Q: What does DFT-HSE06 give for CdNa2GeO4 (space group I-4)?
A: The volume of the unit cell is 235.3 Å³ and the number of formula units Z is 2.

Task: estimate the DFT-PBEsol result for Mg2Cd4TeSe5 (space group P1).
Answer: unit-cell volume 342.3 Å³, number of formula units Z 1 and volume per atom 28.53 Å³

Task: estimate the DFT-HSE06 result for BiInAgNi3 (space group P-6m2).
Answer: cell volume (6 atoms) 96.77 Å³

Task: estimate the PET-MAD-S 1.6 (machine-learned potential) result for Ga4Mg2Ca (space group I4/mmm).
Answer: cell volume 279.9 Å³, number of atoms in the cell 14 and volume per atom 19.99 Å³

Q: What does r2SCAN+rVV10 give for Sn2Ge3SeTe4 (space group R3m)?
A: The cell volume V (hexagonal axes) is 843.6 Å³, the number of formula units Z is 3 and the volume per atom is 28.12 Å³.

Q: What does DFT-HSE06 give for SnMgPAs (space group Cc)?
A: The unit cell volume (Z = 4) is 420.0 Å³ and the volume per atom is 26.25 Å³.

Q: What does rev-vdW-DF2 give for silver (Ag)?
A: The conventional cell volume is 70.90 Å³ and the number of atoms in the cell is 4.

Q: What does PET-MAD-S 1.6 (machine-learned potential) give for sodium lanthanum sulfide (NaLaS2) (space group I4_1/amd)?
A: The unit cell volume (Z = 4) is 405.4 Å³.

Task: estimate the optPBE-vdW result for InAu6Ti (space group C2/m).
Answer: cell volume (Z = 2) 294.9 Å³

Task: estimate the HSE12s result for Ga2In2P3As (space group P-4m2).
Answer: volume of the unit cell 187.9 Å³ and number of atoms in the cell 8

Task: estimate the r2SCAN+U result for BaNdFe2O5 (space group P4/mmm).
Answer: conventional cell volume (9 atoms) 119.8 Å³

Q: What does PET-OMAD-S (machine-learned potential) give for TiHf2S3 (space group P-62c)?
A: The cell volume V (Z = 2) is 191.7 Å³ and the volume per atom is 15.98 Å³.

Task: estimate the PET-OMat-S (machine-learned potential) result for PtNb8 (space group Fmmm).
Answer: unit cell volume (36 atoms) 645.8 Å³

Task: estimate the DFT-PBEsol result for Zr3AgC2 (space group P6_3/mmc).
Answer: unit cell volume 185.5 Å³ and number of formula units Z 2

Q: What does r2SCAN+rVV10 give for gallium selenide (GaSe) (space group C2/m)?
A: The volume of the unit cell (Z = 4) is 208.5 Å³.

Task: estimate the DFT-r2SCAN result for scandium monogermanide (ScGe) (space group P6_3/mmc).
Answer: volume of the unit cell 167.7 Å³ and number of formula units Z 4

Task: estimate the r2SCAN+rVV10 result for Sn2OBr2 (space group C2/m).
Answer: cell volume (Z = 4) 588.5 Å³

Task: estimate the DFT-PBEsol result for HfTiO4 (space group Pc).
Answer: cell volume V (12 atoms) 128.7 Å³

Task: estimate the PBE+U result for K3Eu2AuAs2 (space group P63/mmc).
Answer: conventional cell volume 546.2 Å³ and number of formula units Z 2

Task: estimate the DFT-PBEsol result for ZrPa4N5 (space group I4/m).
Answer: volume of the unit cell (Z = 2) 283.0 Å³

Q: What does DFT-r2SCAN give for BaCaLa2Ir (space group P4/mmm)?
A: The unit cell volume (5 atoms) is 192.9 Å³ and the volume per atom is 38.59 Å³.

Q: What does DFT (LDA) give for Al5PdY3 (space group P-62m)?
A: The unit cell volume is 176.5 Å³ and the number of formula units Z is 1.

Q: What does r2SCAN+D3(BJ) give for skippenite (Bi2Se2Te) (space group R-3m)?
A: The unit cell volume (hexagonal axes) is 462.4 Å³ and the number of atoms in the cell is 15.

Q: What does DFT-PBE give for Mn2LuGe2 (space group I4/mmm)?
A: The volume of the conventional unit cell is 163.5 Å³ and the number of formula units Z is 2.

Task: estimate the DFT-r2SCAN result for silver antimony sulfide (AgSbS2) (space group Pnma).
Answer: cell volume V (Z = 4) 381.1 Å³

Task: estimate the PET-OMAD-S (machine-learned potential) result for Sb2AsS2 (space group C2/m).
Answer: unit-cell volume 467.5 Å³ and number of atoms in the cell 20

Task: estimate the DFT-HSE06 result for TiHfC (space group Pmn2_1).
Answer: unit cell volume (Z = 2) 87.91 Å³ and volume per atom 14.65 Å³

Task: estimate the DFT-r2SCAN result for Pt5LaGe (space group R-3m).
Answer: unit-cell volume (hexagonal axes, 42 atoms) 756.8 Å³

Task: estimate the WC result for Hg2STe (space group P3m1).
Answer: cell volume V 120.2 Å³ and number of formula units Z 1

Task: estimate the DFT-r2SCAN result for Sr2Ge2Si (space group P2_1/m).
Answer: unit-cell volume 261.5 Å³ and number of atoms in the cell 10

Task: estimate the DFT-PBEsol result for tantalum (Ta) (space group Im-3m).
Answer: unit-cell volume (2 atoms) 35.40 Å³ and volume per atom 17.70 Å³

Task: estimate the r2SCAN+rVV10 result for AgCoCl2 (space group P-3m1).
Answer: unit cell volume 72.76 Å³ and number of formula units Z 1